Calculated properties

Q: What does r²SCAN shifted to the HSE06 gap give for NaMgBeF5 (space group C2/c, no. 15)?
A: The long-wavelength refractive index is 1.34, the high-frequency dielectric constant is 1.80, the refractive index at 589 nm is 1.35, the double refraction at long wavelengths is 0.004, the birefringence (λ = 589 nm) is 0.004 and the Vd is 130.